DFT results

optPBE-vdW run on KInO2 in P63/mmc finished: formation energy = -1.78 eV/atom
r²SCAN+rVV10 run on Al2SiSe in P-4m2 finished: bulk modulus B = 67 GPa
HSE06@PBE run on BaSrO2 in P-6m2, -2% uniaxial strain along [11-20] finished: computed direct band gap = 4.456 eV
r²SCAN+U run on Ba4Mn3PuO12 in C2/m finished: formation energy = -2.79 eV/atom
r²SCAN shifted to the HSE06 gap run on Si in Pbam finished: computed blueshift of the absorption onset from the bandgap = 0.64 eV, direct-transition absorption onset at α = 10 × 10⁴ cm⁻¹ = 2.80 eV, optical absorption coefficient for vertical transitions at a wavelength of 589 nm = 0.78 per μm, limiting efficiency of a 0.5-micrometre-thick solar cell based on the direct absorption spectrum = 15.2 %
r²SCAN run on TmRuGa3 in Pm-3m finished: second-order elastic constant C11 = 183 GPa, second-order elastic constant C12 = 97.1 GPa, second-order elastic constant C44 = 87.3 GPa
r²SCAN run on SrMnCoP2 in I-4m2 finished: average net Bader charge per Sr atom = 1.44 e, average net Bader charge per Mn atom = 0.77 e, average net Bader charge per Co atom = 0.18 e, average net Bader charge per P atom = -1.19 e
AM05 run on Ta7Ge in Fmmm finished: density of states N(E) averaged over approximately EF ± 0.4 eV = 0.958 states/eV per atom
r²SCAN run on Sc3ZrAs4 in Cmmm finished: occupied As 4p band center relative to the Fermi level = -3.31 eV
spin-polarised G₀W₀@HSE06 run on CrVO4-type VPO4 finished: height of the lowest empty d state above the conduction band bottom from one-shot GW on top of HSE06 = 0.00 eV
r²SCAN run on CaCu4Zn8 in I4/mmm finished: g(EF) = 0.34 per eV per atom
r²SCAN run on SrMg4Au2 in P42/mnm finished: magnitude of the Mg quadrupole coupling constant = 5.19 MHz, highest NQR transition frequency for Mg = 1.45 MHz
PBEsol run on HfSn2PtS8 in C2/m, -3% biaxial strain in the (100) plane finished: lowest zone-center optical phonon frequency (negative if imaginary) = -70.32 cm^-1
HSE06 + SOC run on BaIn2As2 in P2/m finished: thermoelectric power of the undoped crystal along its lowest-resistivity direction at 600 K = -149 uV/K, thermoelectric power of the undoped crystal along its lowest-resistivity direction at 900 K = -94 uV/K, Seebeck coefficient α without doping (second most conductive axis, T = 600 K) = -431 uV/K, Seebeck coefficient α without doping (second most conductive axis, T = 900 K) = -301 uV/K, S (undoped, third-best conducting axis, 600 K) = -381 uV/K, S (undoped, third-best conducting axis, 900 K) = -270 uV/K
r²SCAN + SOC run on Sc4Co2IrCu in R-3m finished: Co orbital magnetic moment (spin quantization axis along a) = 0.052 Bohr magnetons
r²SCAN run on Cs2NaYI6 in P21/c finished: formation energy = -1.70 eV/atom
r²SCAN+rVV10 run on Rb-struvite (RbMgPO4·6H2O) finished: ΔE_hull = 0.0 meV/atom, cohesive energy per atom = 4.07 eV/atom, crystallographic density Dx = 2.25 g cm⁻³
r²SCAN run on SrNiZn2 in R3m (remark: metallic, and in good metals electrons carry most of the heat) finished: bulk/shear modulus ratio = 2.49, longitudinal wave velocity = 4.02 km s⁻¹, transverse wave speed cT = 2.06 km s⁻¹, vm = 2.30 km s⁻¹, θD = 249 K, lower limit of lattice thermal conductivity = 0.60 W/m·K
r²SCAN+rVV10 run on Tl3MnSn2Te6 in C2/m finished: plasma frequency = 2.79 eV, square root of the mean-square Fermi velocity = 4.29 ×10⁵ m/s, bulk resistivity × electron mean free path = 29.9 ×10⁻¹⁶ Ω m², ωp,min = 2.60 eV, largest principal plasma frequency = 3.03 eV, ρλ along the most favorable axis = 25.4 ×10⁻¹⁶ Ω m²
r²SCAN run on SrBi2Al2O7 in R32, T = 300 K finished: median speed of heat-carrying phonons = 1.8 km s⁻¹
HSE06 run on Cs2KHS2O8 in C2/m finished: mean atomic volume = 17.8 Å^3/atom
HSE06 run on Cu3B6O12·H2O in Fdd2 finished: computed Eg = 3.93 eV
r²SCAN+rVV10 with HSE06 band edges run on tetragonal Ba2HfS4(001) on trigonal CdAs2O6(10-12) finished: valence band offset of Ba2HfS4 with respect to CdAs2O6 = 1.83 eV, conduction band offset of Ba2HfS4 with respect to CdAs2O6 = -0.77 eV
PBEsol run on GdZnAlGe2 in P3m1 finished: crystallographic density Dx = 6.48 g cm⁻³, decomposition energy (negative if stable) = 3 meV/atom, N(EF) = 0.14 per eV per atom